KCuMoS4 in P4/nbm, No. 125 by r²SCAN => cell volume V (14 atoms) 366.0 Å³